With PBEsol, we obtain for Ta3NbCo8Ga4 [Pm-3m] (without spin polarization) a density of states within about 0.4 eV of the Fermi energy of 1.043 states/eV per atom and an energy difference ΔE relative to the calculation started from ferromagnetic (FM) order of 55.76 meV per Co atom.